* Y₂ScAg₃O₆ [C2/m, #12]: WC theoretical lowest direct band-gap energy E_dir 2.379 eV
* Sc₆P₅ [C2/m, #12]: DFT-r2SCAN Sc 3d projected DOS at the Fermi level (states/eV per Sc atom) 0.40, P 3p projected DOS at the Fermi level (states/eV per P atom) 0.038
* K₄Y₃ScS₈ [R-3m, #166]: r2SCAN+rVV10 average K Bader charge 0.80 e, average Y Bader charge 2.03 e, average Sc Bader charge 1.91 e, average S Bader charge -1.40 e
* PuCoC₂ [Amm2, #38]: DFT-r2SCAN elastic tensor component C11 216 GPa, elastic tensor component C12 79.6 GPa, elastic tensor component C13 87.8 GPa, elastic tensor component C22 387 GPa, elastic tensor component C23 174 GPa, elastic tensor component C33 299 GPa
* CuWO₄(001) [P-1, #2], terminated by a half-occupied layer of O over WO₂: DFT-r2SCAN displacement of surface oxygen atoms away from the middle of the slab -0.01 Å
* In₃Se₂S [P3m1, #156], neutral Se vacancy (site 1 of 4), 48-atom cell: B3PW91 theoretical largest gap near EF 1.296 eV, theoretical gap between the highest occupied and lowest unoccupied levels 1.296 eV
* SrVO₃ [I4/mcm, #140]: r2SCAN+U net spin moment 0.0 Bohr magnetons per atom
* Ba₂ZrTiN₄ [P4mm, #99]: DFT-r2SCAN theoretical min. direct gap 1.19 eV
* YMgAl [Imma, #74]: DFT-r2SCAN atomic volume 23 A^3/atom
* CuC₂O₄·3H₂O [Pcca, #54]: r2SCAN+U+rVV10 Curie temp. 0.52 K, magnetic transition temperature from mean-field theory (MFT) 3.9 K, ΘCW 3.9 K, spin wave (SW) bandwidth WSW 4.0 meV
* HfMnRuPt [F-43m, #216]: DFT-r2SCAN Hf 5d projected DOS at the Fermi level (states/eV per Hf atom) 0.24, Mn 3d projected DOS at the Fermi level (states/eV per Mn atom) 0.093, Ru 4d projected DOS at the Fermi level (states/eV per Ru atom) 0.24, Pt 5d projected DOS at the Fermi level (states/eV per Pt atom) 0.14
* NiPtSnO₆ [P4₂nm, #102]: r2SCAN+U Ni-projected spin moment magnitude from a calculation with spin-orbit coupling 1.58 μB, Pt-projected spin moment magnitude from a calculation with spin-orbit coupling 0.39 μB, O-projected spin moment magnitude from a calculation with spin-orbit coupling 0.10 μB
* Y2O2Te [Fddd], at 600 K: DFT-r2SCAN frequency ω at which the normalized cumulative κL of 100 nm grains reaches 50% 70 1/cm, frequency ω at which the normalized cumulative κL of 100 nm grains reaches 90% 204 1/cm
* Ag/CdSe(10-10) metal-semiconductor junction: r2SCAN with HSE06 band edges (remark: this method failed a lab check: a barrier's change between two contacts on one III–V crystal; this method failed a lab check: a barrier's change between two nitrides or other such compounds on Si or Ge) n-type Schottky barrier 0.02 eV, p-type Schottky barrier 1.39 eV; vs experiment: Ag on CdSe: Schottky barrier for electrons 0.43 eV (300 K, vacuum cleaved, photoresponse)
* CaScSb [P4/nmm, #129]: r2SCAN+rVV10 Sc–Sb nearest-neighbor distance 3.05 Å, Ca–Sb nearest-neighbor distance 3.24 Å
* Cs2Pd2PtSe4 [Fmmm], +1.5% biaxial strain in the (010) plane: DFT-r2SCAN wavenumber of the lowest-lying optical phonon at the Brillouin zone centre (negative if imaginary) 42.44 1/cm, average ε∞ 6.318, isotropically averaged refractive index n(λ → ∞) 2.514